| Compound | Space group | Method | Unit cell volume (hexagonal axes, 42 atoms) [Å³] | Volume per atom [Å³] |
|---|---|---|---|---|
| KBa7Sb3Te3 | R3, rhombohedral | r2SCAN+rVV10 | 1702 | 40.53 |